SSiTe (space group P2/m) by r2SCAN+rVV10 -> mean distance from the Si site to its first shell of neighbours 2.366 Å